DFT results

Y2Zn (space group I4/mmm); r2SCAN; cell volume 158.0 Å³; number of formula units Z 2